r²SCAN run on SrDy2S4 (Pnma) (remark: 4f levels left out) finished: distance to the convex hull = 0.0 meV/atom, D_calc = 5.23 g/cm^3; vs experimental value: density 5.29 g/cm³ (CaFe2O4 type, X-ray density)
r²SCAN+rVV10 with HSE06 band edges run on Ge2TeSe (R3m), Te on Se's site, in the growth that favours it most (remark: further charges may be stable) finished: defect formation energy at the valence band maximum (q = 0) = -0.09 eV, defect formation energy at the valence band maximum (q = -2) = 0.56 eV
r²SCAN+rVV10 and r²SCAN run on CsSeCN (cesium selenocyanate) (Pnma) finished: Froehlich coupling parameter of the electron polaron = 4.21, E_b (electron polaron) = 72 meV, polaron-renormalized electron effective mass = 2.9 mₑ, average energy of the polar longitudinal-optic modes = 16 meV
MS1 run on Ru2Pt5AgAl7 (Cm), neutral Pt vacancy (site 5 of 5), 45-atom cell finished: DOS near E_F (about ±0.4 eV) = 0.458 states/eV per atom
r²SCAN run on LiAgTa2Se6 (R3) finished: V/N = 23 Å³ per atom
r²SCAN+U run on Co13O16 (R-3m) finished: V/N = 10 Å³ per atom
r²SCAN run on Mo76Fe15N9 glass (remark: a learned potential made the glass; some cells are partly ordered) finished: c_v (harmonic, 100 K) = 0.175 kJ/(kg K), c_v (harmonic, 150 K) = 0.225 kJ/(kg K), c_v (harmonic, 200 K) = 0.251 kJ/(kg K), c_v (harmonic, 250 K) = 0.266 kJ/(kg K), c_v (harmonic, 300 K) = 0.275 kJ/(kg K), c_v (harmonic, 400 K) = 0.285 kJ/(kg K)
r²SCAN run on B20 FeGe (P213) finished: average linear CTE at 100 K = 12.0 ppm/K, average linear CTE at 200 K = 17.2 ppm/K, average linear CTE at 300 K = 18.6 ppm/K, average linear CTE at 400 K = 19.1 ppm/K, average linear CTE at 500 K = 19.4 ppm/K, average linear CTE at 700 K = 19.7 ppm/K
r²SCAN run on Li3RuO4 (P2/c) finished: first-order pressure coefficient of the electronic gap = -10.6 meV/GPa, calculated dE_g/d ln V = 1.04 eV, calculated dE_g^dir/d ln V = 1.14 eV, d ln μ/d ln V of the magnetic moment μ = 0.00, bulk modulus B = 98.9 GPa
r²SCAN+U+rVV10 run on CsMnPuCl6 (P312) finished: valence-band separation E_v1 − E_v2 within the VBM spin channel = 0.17 eV, E_VBM − E_VBM(opposite spin) = 1.56 eV
r²SCAN run on Ti3Mo2Cu (P-3m1), with the lattice vectors of Ti3Ni2Cu finished: DOS near E_F (about ±0.2 eV) = 0.740 states/eV per atom
r²SCAN shifted to the HSE06 gap run on LiH2PO3 (Pna21) finished: refractive index n (λ → ∞) = 1.54, electronic dielectric constant = 2.36, index of refraction n for 589 nm light = 1.55, double refraction at long wavelengths = 0.025, birefringence value (Δn) at λ = 589 nm = 0.026, Abbe number (ν_d) = 75; vs experimental value: LiH2PO3 (phase not stated): refractive index 1.541 (single crystal, at 579 nm, middle principal value)
r²SCAN run on Hf33.33O66.67 glass, Si_O center, site-averaged, E_F at the VBM, chemical potentials referenced to elemental Si and molecular O2 (remark: the same calculation in HSE06 failed its lab check; a learned potential made the glass) finished: ΔE_f (charge state +2) = 1.66 eV, ΔE_f (charge state +1) = 4.77 eV, ΔE_f (charge state 0) = 7.65 eV, ΔE_f (charge state -1) = 11.34 eV, ΔE_f (charge state -2) = 14.93 eV
r²SCAN on a learned potential's paths run on TiS (P-6m2), S migration by the vacancy mechanism, path: the easiest finished: migration barrier = 3.32 eV
r²SCAN with HSE06 band edges run on Ag2MgSiS4 (I-4), S vacancy finished: (2+/0) CTL above the VBM = 0.79 eV, (2+/0) CTL below the CBM = 2.14 eV, (0/1-) CTL above the VBM = 2.56 eV, (0/1-) CTL below the CBM = 0.37 eV
r²SCAN run on corundum-type Mg4Ta2O9, at 6 GPa finished: electron effective mass m* = 1.25 mₑ